When GaBiS2 (P2/c) is calculated with PET-OMat-S (machine-learned potential), the frequency of the lowest Γ-point optical mode (negative values denote imaginary frequencies) is 33.44 1/cm.

When barium metatantalate (P-31m) (-1.5% biaxial strain in the (11-20) plane) is calculated with DFT-PBEsol, the frequency of the lowest Γ-point optical mode (negative values denote imaginary frequencies) is 24.79 1/cm, the mean electronic dielectric constant ε_∞ is 4.058 and the zero-frequency electronic refractive index (directional average) is 2.014.

When RhCoHgAl (F-43m) is calculated with DFT-r2SCAN (remark: doubtful: the cells may be in different spin or electronic states, so their differences needn't come from the stated change), the frequency of the lowest Γ-point optical mode (negative values denote imaginary frequencies) is 151.0 1/cm.

When Ga5N3PAs (Imm2) is calculated with DFT-PBEsol, the frequency of the lowest Γ-point optical mode (negative values denote imaginary frequencies) is 59.95 1/cm.

When In4P3Bi (P-43m) (on the lattice of In4As3Bi) is calculated with DFT-PBEsol, the frequency of the lowest Γ-point optical mode (negative values denote imaginary frequencies) is 48.93 1/cm.

When TaNbP2O10 (Amm2) is calculated with SevenNet-0 (machine-learned potential), the frequency of the lowest Γ-point optical mode (negative values denote imaginary frequencies) is 59.13 1/cm.

We ran DFT-PBEsol on CsBi2F7 (Cmmm) (-0.75% uniaxial strain along [001]) and found that its frequency of the lowest Γ-point optical mode (negative values denote imaginary frequencies) is -32.60 1/cm.

When Sn2CdZnSe4 (I-42m) is calculated with PET-OMat-S (machine-learned potential), the frequency of the lowest Γ-point optical mode (negative values denote imaginary frequencies) is 33.25 1/cm.

When MgZrAuZn (F-43m) is calculated with PBEsol+SOC, the frequency of the lowest Γ-point optical mode (negative values denote imaginary frequencies) is 102.3 1/cm.

When MgIn2HfO6 (R3) (-1.5% uniaxial strain along [11-20]) is calculated with SevenNet-l3i5 (machine-learned potential), the frequency of the lowest Γ-point optical mode (negative values denote imaginary frequencies) is 116.1 1/cm.

When Rb3SbTe3 (R3m) is calculated with MACE-MPA-0 (machine-learned potential), the frequency of the lowest Γ-point optical mode (negative values denote imaginary frequencies) is 35.96 1/cm.

When In2Ga3Sb5 (Imm2) is calculated with DFT-r2SCAN, the frequency of the lowest Γ-point optical mode (negative values denote imaginary frequencies) is 38.29 1/cm, the direction-averaged lattice contribution to the thermal conductivity at 300 K is 11.89 W/(m·K) and the lattice thermal conductivity (κ_xx + κ_yy + κ_zz)/3 at 300 K with one isotope per element is 12.00 W/(m·K).